Computed values

When TaMn2B4 (Immm) is calculated with r²SCAN, the interband part of Im ε(ω) at a photon energy of 3 eV is 14 and the interband part of Im ε(ω) at a photon energy of 5 eV is 10.

We ran r2SCAN+rVV10 on a MgAl2O4 (110)/AlGaAs2 (112) [zincblende (110)] junction and found that its interfacial work of separation is 1.39 J/m2, its minimum distance across the interface d_min is 1.80 Å and its interface dipole (ID) is -1.37 eV.

When a BaZn2AsSb(100) slab (P4/nmm) (4.8 Å thick film) is calculated with mBEEF (remark: doubtful: it includes the strain energy of another functional's geometry), the specific surface energy is 0.43 J/m2.

When the 189Os Mössbauer spectrum of Li4AlOsO6 (C2) is calculated with r²SCAN, the Os isomer shift relative to a ¹⁸⁹Ir source is -0.19 mm/s.

When the gold silver antimonide Au2AgSb (Pmmm) is calculated with r²SCAN, the average volume per atom is 20.6 Å³/atom.

We ran r2SCAN shifted to the HSE06 gap on Be2SnSiP4 (I-4) and found that its RI (long-wavelength limit) is 3.02, its optical dielectric constant is 9.09, its optical constant n at 589 nm is 3.32, its double refraction at long wavelengths is 0.063, its refractive-index anisotropy at 589 nm is 0.113 and its absorption threshold for vertical transitions at α = 1 μm⁻¹ is 2.29 eV.

When the sodium gallium telluride NaGaTe2 (I-42d) is calculated with PBEsol, the maximum phonon frequency at Γ (simulation cell) is 212.9 cm⁻¹.

When the (10-10) surface plane of samarium palladium phosphide SmPdP (P63/mmc) (PdP termination above 2 Sm) is calculated with r²SCAN, the outward displacement of the outermost Pd atoms relative to the slab centre is -0.10 Å and the outward displacement of the outermost P atoms relative to the slab centre is -0.12 Å.